Computed values

With r²SCAN, we obtain for SrPtGa4 (space group Cmcm) an interband imaginary permittivity ε″ at 3 eV of 10 and an interband imaginary permittivity ε″ at 5 eV of 5.9.
Calculations on Ti3PdPtIn3 (space group P-6) with r²SCAN yield a net magnetization of 0.07 Bohr magnetons per atom.
With vdW-DF-C09, we obtain for RhSeSO8 (space group Cm) a net magnetization of 0.09 Bohr magnetons per atom.
With r²SCAN+SOC, we obtain for YFeO3 (space group R-3c) (with the lattice vectors of LaFeO3) a net magnetization of 1.00 Bohr magnetons per atom.
Calculations on Sc3As2Te (space group P-3m1) with PET-MAD-S 1.6 (machine-learned potential) yield a bulk modulus B of 76 GPa.
Calculations on TlAgPuCl5 (space group C2/c) with r²SCAN+rVV10 yield a formation energy relative to the convex hull of 79 meV atom⁻¹, an E_coh per atom of 3.64 eV per atom, a calculated density of 5.26 g/cm3 and a ΔH_f (incl. SOC) of -1.633 eV per atom.
With r²SCAN, we obtain for Ag2HgGeS4 (space group I-4) an average volume per atom of 23.2 Å3/atom.
With r²SCAN, we obtain for Ni7Pd2As2 (space group P-1) a Fermi-level density of states of 0.69 per eV per atom.
Calculations on interstitial N in amorphous SiO2 (mean over sites) with HSE06 (remark: this method failed its lab check; a learned potential made the glass; HSE06 spreads holes too much in silica) yield a U_eff = E(q+1) + E(q−1) − 2E(q) at q = 0 of 2.56 eV and a U_eff = E(q+1) + E(q−1) − 2E(q) at q = -1 of 1.17 eV.
Calculations on BaPt2Ge2 (space group C2/m) with r²SCAN yield an interband imaginary permittivity ε″ at 3 eV of 10 and an interband imaginary permittivity ε″ at 5 eV of 6.2.
Calculations on Sc2ZrNiCu2In3 (space group Amm2) with r²SCAN yield a bulk modulus B of 107 GPa.
Calculations on MgAl2Te4 (space group R-3m) with PBEsol+D3 yield a reciprocal of the direction-averaged inverse hole effective mass of 1.245 m_e, a shear modulus (VRH average) of 13.89 GPa, a polycrystalline Young's modulus (Hill) of 36.34 GPa, a C11 of 66.91 GPa and a C12 of 31.71 GPa.
With r²SCAN, we obtain for Pt2AuZn (space group P4/mmm) an elastic shear modulus of 49.0 GPa, a Young modulus of 136 GPa, a transverse contraction ratio of 0.39, a calculated density of 17.8 g/cm3, an incompressibility K of 200 GPa and a Ranganathan–Ostoja-Starzewski anisotropy index of 0.76.
Calculations on Mg2NbNi3Sb3 (space group Cc) with r²SCAN yield a niobium electric field gradient (V_zz) of -1.56 ×10²¹ V/m², a niobium electric field gradient (EFG) asymmetry parameter of 0.66, an absolute value of eQV_zz/h at the niobium nucleus of 12.0 MHz and a highest Nb NQR frequency of 1.94 MHz.
With r²SCAN with the coupling to phonons, we obtain for Nb2Se (space group P4/nmm) a r2SCAN electronic specific heat coefficient γ, including any spin-orbit correction of 8.51 mJ/(mol K²).
Calculations on VS2 (space group Pa-3) with PBEsol+SOC yield a net magnetization of 1.00 Bohr magnetons per atom.
With r²SCAN, we obtain for Zr2IrPdCu2Al2 (space group P-4m2) a ratio of absorption cross-section to particle volume for a small sphere suspended in water at wavelengths of 400 to 700 nm of 13 μm²/μm³ and a ratio of absorption cross-section to particle volume for a small sphere suspended in water at wavelengths of 700 to 1350 nm of 5.6 μm²/μm³.
Calculations on ordered V3Sn0.5Ge0.5 (space group Pm-3) with PBEsol yield a bulk modulus B of 187 GPa.
Calculations on Rh2Al5 (space group P6_3/mmc) with r²SCAN (remark: without LO-TO splitting) yield an ω_max(Γ) of 440 1/cm.
With r²SCAN+rVV10, we obtain for a film of monoclinic BiVO4(010) on rhombohedral Bi2Te2S(0001) a W_sep of 0.31 J/m^2, a d_min (film–substrate) of 3.12 Å and an interface dipole (ID) of 0.35 eV.
With HSE06, we obtain for a (11-20)-oriented surface of Ga4AlN2P3 (space group R3m) (5.4 Å slab) a surface electron affinity χ of 4.20 eV.
Calculations on Zr3MoAu2 (space group P4/mmm) with r²SCAN yield a ρ_ph(300 K) in the ab plane of 52.79 μΩ cm, a phonon-limited resistivity along the c axis at 300 K of 71.66 μΩ cm, an electron-phonon coupling parameter of 0.847 and an electronic mean free path at T = 300 K of 2.481 nm.
With r²SCAN, we obtain for La6N5S (space group C2/m) an elastic constant C11 of 199 GPa, an elastic constant C12 of 77.0 GPa, an elastic constant C13 of 79.9 GPa, an elastic constant C22 of 196 GPa, an elastic constant C23 of 75.3 GPa and an elastic constant C33 of 201 GPa.
Calculations on C13H13CuN3O3 (space group P21) with r²SCAN+rVV10 yield a mean atoms-in-molecules (AIM) charge on N of -0.20 e, a mean atoms-in-molecules (AIM) charge on H of 0.09 e, a mean atoms-in-molecules (AIM) charge on Cu of 1.22 e, a mean atoms-in-molecules (AIM) charge on C of 0.14 e and a mean atoms-in-molecules (AIM) charge on O of -1.21 e.
Calculations on NaCuTiS3 (space group Pnma) with HSE06 yield a calculated E_g of 0.96 eV.
With r²SCAN, we obtain for C on Si's site next to interstitial C in diamond cubic Si (space group Fd-3m) a (0/-1) acceptor level above the valence band of 0.82 eV.
With r²SCAN, we obtain for ScTiAl6 (space group P-6m2) a 3d-projected electron count per Sc site in the occupied bands of 2.2, a barycentre of the filled part of the Sc 3d band referenced to the Fermi energy of -2.28 eV, a 3d-projected electron count per Ti site in the occupied bands of 3.1, a barycentre of the filled part of the Ti 3d band referenced to the Fermi energy of -1.77 eV, a 3p-projected electron count per Al site in the occupied bands of 2.2 and a barycentre of the filled part of the Al 3p band referenced to the Fermi energy of -3.93 eV.
Calculations on CuMgPu2O8 (space group Cmmm) with r²SCAN yield an E_f of -2.37 eV per atom.
Calculations on Pd14AuIn (space group Amm2) with r²SCAN yield a Fermi-level density of states of 1.14 per eV per atom.
With r²SCAN+rVV10, we obtain for melt-quenched amorphous Ge25Se38Te37 (remark: a learned potential made the glass) a mass density (ρ) of 4.79 g/cm3.
With r²SCAN+rVV10, we obtain for La4SiSeS2 (space group P2/m) an elastic shear modulus of 42.0 GPa, a Young modulus of 106 GPa, a transverse contraction ratio of 0.26, a calculated density of 5.52 g/cm3, an incompressibility K of 74.9 GPa and a Ranganathan–Ostoja-Starzewski anisotropy index of 1.5.
With r²SCAN, we obtain for PbMnPtO6 (space group P-31c) a net magnetization of 0.00 Bohr magnetons per atom.